First-principles data

Q: What does r2SCAN + spin-orbit coupling give for free carriers (electrons) in Ba3InB3O9 (R-3, #148)?
A: The S (900 K, doping 1e+18 cm⁻³) is -581 μV/K, the S (900 K, doping 1e+19 cm⁻³) is -384 μV/K, the S (900 K, doping 1e+20 cm⁻³) is -194 μV/K and the S (900 K, doping 1e+21 cm⁻³) is -33 μV/K.

Task: estimate the DFT (r2SCAN) result for Nd2Tl (P63/mmc).
Answer: elastic constant C11 78.9 GPa, elastic constant C12 54.2 GPa, elastic constant C13 24.5 GPa, elastic constant C33 86.7 GPa and elastic constant C44 27.8 GPa

Q: What does r2SCAN with HSE06 band edges give for La_Ca in cubic antiperovskite Ca3GeO (Pm-3m, #221) (remark: further charges may be stable)?
A: The (0/1+) CTL above the VBM is 0.48 eV and the (0/1+) CTL below the CBM is 0.00 eV.

Q: What does r2SCAN+rVV10 give for P63/mmc Ta4AlC3(0001) on Pcca BiGaO3(001)?
A: The closest atomic contact across the interface is 2.08 angstrom and the interface dipole is -0.126 eV.

Task: estimate the DFT (r2SCAN) result for BiCaO3 (R3, #146) (at a temperature of 600 K).
Answer: median heat-carrier MFP 25 nm, median speed of heat-carrying phonons 2.4 km/s and median lifetime of the phonons responsible for heat conduction 8.2 ps

Q: What does r2SCAN+rVV10 give for TaBaRbS4 (Pnma, #62) (remark: has imaginary modes; without LO-TO splitting)?
A: The highest phonon wavenumber at q = 0 (without LO–TO splitting) is 474 cm-1.

Task: estimate the r2SCAN+U result for KFe2P2O8 (P21/c, #14).
Answer: energy above hull (E_hull) 0.0 meV per atom and ρ 3.45 g/cc

Q: What does DFT (r2SCAN) give for Sn3Ag2La2 (Cmcm, #63)?
A: The net spin moment is 0.00 Bohr magnetons per atom.

Q: What does r2SCAN+SOC give for a (100) slab of Ru2LaGe2 (I4/mmm, #139) (6.4 Å thick)?
A: The surface energy σ is 1.91 J/m2.

Task: estimate the WC result for YKS2 (R-3m, #166) (+2% biaxial strain in (11-20), no Poisson relaxation).
Answer: lowest optical phonon frequency at Γ (imaginary shown as negative) 94.16 cm-1

Task: estimate the DFT (r2SCAN) result for the (121) surface of Pd5Au4Sn (P4/m).
Answer: surface energy σ 1.17 J/m2

Q: What does DFT (r2SCAN) give for ZrBi6O12 (R-3, #148)?
A: The mean atoms-in-molecules (AIM) basin volume for Bi is 17.8 Å^3, the mean atoms-in-molecules (AIM) basin volume for Zr is 10.3 Å^3 and the mean atoms-in-molecules (AIM) basin volume for O is 14.5 Å^3.

Task: estimate the DFT (r2SCAN) result for Ru5GaAl4 (P4/mmm).
Answer: colour parameter L* 62, CIE a* 29 and C*_ab 30

Task: estimate the DFT-PBEsol result for a neutral Sr vacancy (site 1 of 2) in Sr3Mg3Ga8 (C2/m) (28-atom cell).
Answer: electronic density of states near the Fermi level (within about 0.4 eV) 0.321 states/eV per atom

Q: What does DFT (r2SCAN) give for Co6Y12Sb (Im-3, #204)?
A: The local magnetic moment on Y is -0.12 μB and the local magnetic moment on Co is 0.96 μB.

Q: What does DFT (r2SCAN) give for AlTaIr2 (P4/mmm, #123)?
A: The mean atoms-in-molecules (AIM) basin volume for Ir is 20.8 Å^3, the mean atoms-in-molecules (AIM) basin volume for Ta is 12.7 Å^3 and the mean atoms-in-molecules (AIM) basin volume for Al is 4.2 Å^3.

Q: What does DFT (r2SCAN) give for PtPdV2 (P4/mmm, #123)?
A: The magnitude of the Pd quadrupole coupling constant is 16.9 MHz and the highest zero-field quadrupole resonance frequency of the Pd nuclei is 5.06 MHz.

Q: What does r2SCAN shifted to the HSE06 gap give for K2MoO6Se (P21/c, #14)?
A: The n (λ = 589 nm, E at 26° to a) is 1.79, the n(589 nm) at 49° from c is 1.92 and the refractive index n along [010] at λ = 589 nm is 1.95.

Q: What does r2SCAN+U give for Ca2MnFeO5 (Pnma)?
A: The max. atomic-sphere spin moment m_s is 3.67 μB, the splitting between spin-up and spin-down bands averaged over the top 1 eV of filled states is 0.012 eV, the avg. spin splitting (CBM to CBM + 1 eV) is 0.005 eV and the stabilization energy of the best altermagnetic state over the best competing magnetic state is 4.6 meV per magnetic atom.

Q: What does dielectric-dependent PBE0 give for amorphous Hf2P2O9 on 4H-SiC (remark: a learned potential made the glass)?
A: The calculated forbidden gap width of the dielectric is 8.318 eV.

Q: What does r2SCAN with HSE06 band edges give for interstitial Li in Th2O(PO4)2 (Cmce) (remark: further charges may be stable)?
A: The no-phonon line energy for hole trapping by the defect in charge state 0 is 5.93 eV, the PL peak position for radiative hole capture by the 0 charge state is 3.97 eV and the full width at half maximum of the emission band at 300 K for hole capture at charge 0 is 0.83 eV.

Task: estimate the DFT (r2SCAN) result for Ni2MnMg3 (Fd-3m, #227).
Answer: pressure coefficient of the highest-frequency mode 4.9 cm-1/GPa, −d ln ω_max/d ln V 1.21, lowest mode gamma of vibrations at 50 cm-1 or higher 0.8 and bulk modulus 75 GPa

Q: What does hybrid DFT (HSE06) give for ZnFe3 (P4/mmm, #123)?
A: The net spin moment is 2.18 Bohr magnetons per atom.

Q: What does r2SCAN+rVV10 give for Sn5FrCl11 (C2/m, #12)?
A: The calculated direct band gap is 3.16 eV, the calculated E_g (with SOC) is 2.82 eV and the calculated lowest direct energy gap with spin–orbit effects is 3.09 eV.

Task: estimate the DFT (r2SCAN) result for a (110) slab of InAg4Sc5 (P4/mmm, #123) (terminated by InAg4Sc5 over InAg4Sc5).
Answer: surface energy σ 1.22 J/m2

Task: estimate the hybrid DFT (HSE06) result for Cu3Au-type Ir3Ti (pressurized to 2 GPa) (remark: without LO-TO splitting).
Answer: highest phonon wavenumber at q = 0 (without LO–TO splitting) 210 cm-1

Task: estimate the DFT (r2SCAN) result for largely disordered Zr3Pt/Al2O3 (remark: a learned potential made the glass).
Answer: Φ_m of the separated electrode 3.336 eV and unrelaxed work of adhesion 4.899 J/m2

Q: What does DFT (r2SCAN) give for ZnGa2GeN4 (I-42m) (at 600 K)?
A: The κ_lat (a axis) is 36 W/m-K, the κ_ph ∥ b is 36 W/m-K and the κ_L along c is 38 W/m-K.

Task: estimate the r2SCAN+rVV10 result for La3TiBi5 (P63/mcm).
Answer: imaginary part of the interband dielectric function at 0.5 eV 29, imaginary part of the interband dielectric function at 0.75 eV 35, imaginary part of the interband dielectric function at 1 eV 21, imaginary part of the interband dielectric function at 1.25 eV 20, imaginary part of the interband dielectric function at 1.5 eV 23 and imaginary part of the interband dielectric function at 2 eV 18

Q: What does DFT (r2SCAN) give for a (001) slab of FeNdSi (P4/nmm, #129) (terminated by Nd over Si) (remark: 4f moments left out)?
A: The sphere-integrated magnetisation of the outermost iron atoms is 2.31 μB.

Task: estimate the DFT (r2SCAN) result for KSnCO7P (P21, #4).
Answer: closest C–O contact distance 1.23 angstrom, closest P–O contact distance 1.53 angstrom, closest Sn–O contact distance 2.01 angstrom and closest K–O contact distance 2.76 angstrom

Task: estimate the DFT (r2SCAN) result for Na2P2S6 (P21/m, #11).
Answer: constant-volume specific heat (Cv, 298 K) 0.714 J g⁻¹ K⁻¹